DFT results

Mn₂FeGe₃ (space group Cmmm, no. 65); DFT-r2SCAN; specific surface energy of the easiest face in its most favourable termination 0.97 J/m²; work function Φ for the most stable facet and termination 5.00 eV
CsRh₁₀Al₈Te₂ (space group P4/mmm, no. 123); DFT-PBEsol; specific surface energy of the easiest face in its most favourable termination 0.22 J/m²; work function Φ for the most stable facet and termination 1.32 eV
CaTi₂N₃ (space group P3̄m1, no. 164); r2SCAN+rVV10; specific surface energy of the easiest face in its most favourable termination 1.28 J/m²; work function Φ for the most stable facet and termination 2.44 eV